Calculated properties

Q: What does r²SCAN give for Mg2PRbS in I4mm?
A: The crystallographic density Dx is 2.50 g/cm3.

Q: What does the Bethe-Salpeter equation for an X-ray absorption spectrum (on r²SCAN's bands) give for H3AsO3 in R3?
A: The Bethe–Salpeter O 1s photoabsorption cross section at the lowest-energy peak is 2.282 Mb.